First-principles data

Calculations on MgInGaTe4 (space group I-4) with derived from the RPA on the volume (on r2SCAN's orbitals) yield a theoretical density from the RPA equilibrium volume of 5.14 g/cm^3. With derived from the RPA on the volume (on r2SCAN's orbitals), we obtain for Sc3Al (space group P63/mmc) a theoretical density from the RPA equilibrium volume of 3.07 g/cm^3. With derived from the RPA on the volume (on r2SCAN's orbitals), we obtain for Mo$_2$TeS$_3$ (space group P3m1, No. 156) a theoretical density from the RPA equilibrium volume of 5.91 g/cm^3.